First-principles data

r2SCAN+rVV10 run on V3Tc2MnRu2 (space group Fmmm) finished: net magnetisation per formula unit = 3.62 Bohr magnetons
r²SCAN run on MoNi₉Ga₂ (space group #123) finished: net magnetisation per formula unit = 0.00 Bohr magnetons
SCAN run on NaLi₂CrO₄ (space group #121) (remark: other calculations of this phase find no net moment) finished: net magnetisation per formula unit = 1.00 Bohr magnetons
r2SCAN+U run on Pb₂CeCrO₆ (space group #14) finished: net magnetisation per formula unit = 2.0 Bohr magnetons
optB86b-vdW run on Ge3As4 (space group I-42m) finished: net magnetisation per formula unit = 0.00 Bohr magnetons
r2SCAN+U run on lithium vanadium oxyfluoride (space group #12) finished: net magnetisation per formula unit = 0.00 Bohr magnetons
r2SCAN+rVV10 run on Ti₂TaCo (space group #123) finished: net magnetisation per formula unit = 0.74 Bohr magnetons
r2SCAN+rVV10 run on IrTe₃ (space group #204) finished: net magnetisation per formula unit = 0.00 Bohr magnetons
r2SCANh run on RhIrAs (space group #216) finished: net magnetisation per formula unit = 0.00 Bohr magnetons
r²SCAN run on ZrCoIn (space group #189) finished: net magnetisation per formula unit = 0.35 Bohr magnetons
r2SCAN+rVV10 run on Sr₄MnCuO₆ (space group #12) (remark: another spin order may be lower) finished: net magnetisation per formula unit = 4.00 Bohr magnetons
r²SCAN run on Ta₂BSb (space group #63) finished: net magnetisation per formula unit = 0.00 Bohr magnetons
r²SCAN run on CaSnN2 (space group Pna21) finished: net magnetisation per formula unit = 0.00 Bohr magnetons
r2SCAN-L run on V₅Ge₃ (space group #140) finished: net magnetisation per formula unit = 0.00 Bohr magnetons
r²SCAN run on La₃Co₄Si₂B₂I (space group #119) finished: net magnetisation per formula unit = 0.00 Bohr magnetons
r²SCAN run on Ni8SnP24 (space group Pm-3) finished: net magnetisation per formula unit = 0.00 Bohr magnetons